Cs2LiYBr6 in R-3m / r2SCAN+rVV10 / first-neighbor distance r(Li–Br): 2.69 Å / first-neighbor distance r(Y–Br): 2.76 Å / first-neighbor distance r(Cs–Br): 3.86 Å
CuZn$_4$(TeO$_3$)$_4$Cl$_2$ in P$\bar{1}$, no. 2 / DFT (r2SCAN) / electron density-of-states effective mass: 11 m_0 / electron effective density of states (Nc) at 300 K: 9.6e+20 cm^-3 / energy offset of the next same-spin conduction band: 1.94 eV / valence-band hole effective mass: 13 m_0 / valence band DOS mass: 8.3 m_0 / effective DOS N$_v$ (T = 300 K): 5.9e+20 cm^-3
PdCrGeO$_6$ in P4$_2$nm, no. 102 / r2SCAN and PBEsol+U (remark: signs depend on the cell's orientation) / e$_{15}$: -0.06 C/m² / e$_{31}$: -0.08 C/m² / e$_{33}$: 0.21 C/m²
SrCa$_2$F$_6$ in P$\bar{3}$1m, no. 162, biaxial ε$_∥$ = +1.6%, (0001) plane / DFT (r2SCAN) / lowest zone-centre optic mode frequency (negative when imaginary): 51.85 1/cm
C$_{38}$H$_{16}$Cl$_8$O$_4$S$_4$ in P$\bar{1}$, no. 2 / r2SCAN+rVV10 / first-neighbor distance r(C–H): 1.08 Å / first-neighbor distance r(C–O): 1.22 Å / NN C–C separation: 1.34 Å / first-neighbor distance r(C–Cl): 1.70 Å / first-neighbor distance r(C–S): 1.72 Å
Ca$_5$Pt$_3$ in I4/mcm, no. 140 / DFT (r2SCAN) / Ca 3d partial density of states at the Fermi level per eV per Ca atom: 0.23 / Pt 5d partial density of states at the Fermi level per eV per Pt atom: 0.068
V5MnFe4 in P4/mmm / SevenNet-0 (machine-learned potential) / E$_f$: -0.23 eV per atom
CoIrSe$_6$ in P$\bar{1}$, no. 2 / hybrid DFT (HSE06) / calculated band gap: 0.22 eV
silver antimony sulfide in P4mm, no. 99 / DFT (r2SCAN) / unit-cell parameter a: 3.875 Å / unit-cell parameter c: 5.896 Å / density ρ: 5.510 g/cm3 / ⟨d$_{NN}$⟩: 2.487 Å; vs measured: AgSbS2 (miargyrite, C2/c): density 5.2 g/cm³
HfV2O7 in Pa-3 / DFT (r2SCAN) / frequency of the highest phonon mode: 1056 1/cm / phonon band center: 389 1/cm / Debye temperature Θ$_D$ based on the mean phonon frequency ⟨ω⟩: 747 K / maximum phonon gap width Δω$_{max}$: 229 1/cm / phonon zero-point energy E$_{ZP}$: 72.4 meV atom⁻¹ / constant-volume specific heat capacity at 298 K: 0.468 J g⁻¹ K⁻¹
C$_{22}$H$_{30}$N$_4$O$_{12}$Zn$_3$ in P$\bar{1}$, no. 2 / r2SCAN+rVV10 / average Bader charge of N: -1.32 e / average Bader charge of H: 0.08 e / average Bader charge of Zn: 1.38 e / average Bader charge of C: 0.64 e / average Bader charge of O: -1.27 e
ZrMoTe$_4$ in Cm, no. 8 / rev-vdW-DF2 / near-Fermi-level density of states (DOS, window half-width ≈ 0.2 eV): 0.641 states/eV per atom
CdBeSSe in Pmn2$_1$, no. 31, biaxial ε$_∥$ = +2.4%, (001) plane / DFT (PBEsol) / lowest zone-centre optic mode frequency (negative when imaginary): 47.81 1/cm / average high-frequency dielectric constant: 6.336 / orientationally averaged refractive index in the long-wavelength limit: 2.517
La$_6$CN$_3$F$_2$ in C2/m, no. 12 / DFT (r2SCAN) / lightness (L*): 49 / color coordinate a*: 8 / b*: 10 / chroma (C*$_{ab}$): 13
LaCuSb$_2$ in P4/nmm, no. 129 / r2SCAN+rVV10 / magnetization M: 0.00 μB per atom
UO2(OH)2 in Pbca / r2SCAN+rVV10 / energy above the hull (EAH): 13 meV atom⁻¹ / E$_{coh}$: 5.46 eV per atom / density ρ: 5.91 g/cm3 / energy of formation including the spin-orbit interaction: -2.325 eV per atom; vs measured: density 5.73 g/cm³ (β), formation enthalpy -1533.9 kJ/mol (β, 298.15 K)